Calculated properties

## As$_3$MoNi$_3$ (Pnma)
r²SCAN+rVV10 results
ΔE$_f$: -0.22 eV per atom

## SrPdGa3 (I4mm)
PET-OMat-S (machine-learned potential) results
frequency of the lowest Γ-point optical mode (negative values denote imaginary frequencies): 72.89 cm⁻¹

## B$_2$O$_5$Sn$_2$ (P1)
DFT (r2SCAN) results
B/G ratio: 1.57
longitudinal elastic wave velocity (v$_l$): 4.43 km/s
transverse sound velocity: 2.60 km/s
mean sound speed: 2.88 km/s
Debye temperature θ$_D$: 365 K
glass limit of κ$_{lat}$: 0.97 W/m·K

## AgAlSiSe4 (I-4), N on Se's site
r²SCAN+rVV10 with HSE06 band edges results
remark: further charges may be stable
unpaired electron number in the q = 0 state: 1
unpaired electron number in the q = -1 state: 0.00

## ordered In$_{0.125}$Al$_{0.875}$N (Cm), neutral Al monovacancy, 4b position, fractional coordinates (0.34, 0.25, 0.18), aluminum-rich conditions
DFT (r2SCAN) results
E$_{form}$: 9.27 eV

## ordered Cd$_{0.5}$Zn$_{0.5}$Se (P-4m2)
DFT (PBEsol) results
frequency of the lowest Γ-point optical mode (negative values denote imaginary frequencies): 50.96 cm⁻¹

## C$_{28}$H$_{28}$Br$_2$N$_4$O$_{10}$Zn (P-1)
r²SCAN with spin–orbit coupling results
r2SCAN band gap with spin-orbit coupling: 2.67 eV

## Cd$_2$F$_6$Pb (C2/m)
DFT (r2SCAN) results
convex hull distance ΔE$_{hull}$: 66 meV atom⁻¹
cohesive energy (E$_{coh}$): 3.59 eV per atom
density ρ: 5.75 g cm⁻³
ΔE$_f$ with SOC: -2.404 eV per atom

## CoPtSn4 (R-3m)
DFT (r2SCAN) results
electronic DOS at the Fermi energy: 0.25 per eV per atom

## Ca2GeP2 (P21/c)
hybrid DFT (HSE06) results
computed smallest valence-to-conduction band separation at the same k-point: 1.18 eV
computed E$_{gap}$ with SO coupling: 0.97 eV

## open-framework Si (Si24) (Cmcm), -0.8% uniaxial strain along [010]
DD-r²SCANH results
computed bandgap: 1.04 eV
lab value: unstrained Si (Si24, orthorhombic, Cmcm): band gap 1.3 eV (direct, approximate value)

## In$_2$Se$_2$Te (I4$_1$md), In monovacancy
hybrid DFT (HSE06) results
remark: further charges may be stable
transition level ε(-1/+1) measured from the VBM: 0.95 eV
transition level ε(-1/+1) measured down from the CBM: 1.25 eV
transition level ε(-3/-1) measured from the VBM: 1.92 eV
transition level ε(-3/-1) measured down from the CBM: 0.29 eV